DFT results

Cu4Au4Al3 (space group I4/mmm)
functional: r2SCAN meta-GGA
second-order elastic constant C11: 159 GPa
second-order elastic constant C12: 147 GPa
second-order elastic constant C13: 128 GPa
second-order elastic constant C33: 243 GPa
second-order elastic constant C44: 67.5 GPa
second-order elastic constant C66: 63.8 GPa

WTi2Ge3 (space group Amm2)
functional: r2SCAN meta-GGA
mean atomic volume: 15.7 Å³/atom

Mg2VO4 (space group I4_1/amd)
functional: r2SCAN+U
mean atomic volume: 10.3 Å³/atom

Ga5O6N (space group C2/m)
functional: HSE06 hybrid DFT
calculated minimum direct energy gap: 3.70 eV